First-principles data

When LaPt4Ag intermetallic [P-6m2] is calculated with r²SCAN+SOC, the unit-cell volume is 113.8 Å³ and the number of atoms in the cell is 6.

When Ti3Rh2Pd3 intermetallic [P-62m] is calculated with r2SCAN, the unit-cell volume is 121.7 Å³, the number of formula units Z is 1 and the volume per atom is 15.21 Å³.

When Mo2Si (molybdenum silicide) [I4/mcm] is calculated with vdW-DF3-opt1, the unit-cell volume (12 atoms) is 172.5 Å³.

We ran r2SCAN on SrAc2Sc2O7 (strontium actinium scandium oxide) [I4mm] and found that its unit-cell volume is 350.2 Å³, its number of formula units Z is 2 and its volume per atom is 14.59 Å³.

When ScNbO4 [P21/c] is calculated with r²SCAN+D3(BJ)-ATM, the unit-cell volume (12 atoms) is 142.0 Å³.

When IrTaNbO7 [P21/c] is calculated with r²SCAN+rVV10, the unit-cell volume is 454.8 Å³ and the number of formula units Z is 4.

We ran r²SCAN+D4 on WS2 (tungsten sulfide) [R-3m] and found that its unit-cell volume (hexagonal axes) is 342.2 Å³ and its number of atoms in the cell is 18.

When La6O12Te [R-3] is calculated with r2SCAN, the unit-cell volume (hexagonal axes, Z = 3) is 921.7 Å³.

We ran PBEsol on C54Nb26TaV26Y [P-3m1] and found that its unit-cell volume is 1081 Å³ and its number of atoms in the cell is 108.

We ran PBEsol on Tl2NaIrF6 (thallium sodium iridium fluoride) [Fm-3m] and found that its unit-cell volume (Z = 4) is 614.8 Å³.

We ran r²SCAN+U on LiLaO2 (lithium lanthanum oxide) [R-3m] and found that its unit-cell volume (hexagonal axes, Z = 3) is 214.4 Å³.

We ran r2SCAN on PtRh2O4 [R-3m] and found that its unit-cell volume (hexagonal axes) is 247.6 Å³ and its number of formula units Z is 3.

We ran r2SCAN on Sc9Al3O2 (scandium aluminum oxide) [P-3m1] and found that its unit-cell volume is 255.9 Å³ and its number of formula units Z is 1.

We ran optB88-vdW on ScHgInC2 (scandium mercury indium carbide) [P-4m2] and found that its unit-cell volume is 91.40 Å³ and its number of formula units Z is 1.

We ran PBEsol on BaAu2 intermetallic [P6/mmm] and found that its unit-cell volume is 81.50 Å³, its number of formula units Z is 1 and its volume per atom is 27.17 Å³.

We ran r²SCANh on CuGdHg7S8Se8Zn7 [Cm] and found that its unit-cell volume is 1558 Å³ and its number of atoms in the cell is 64.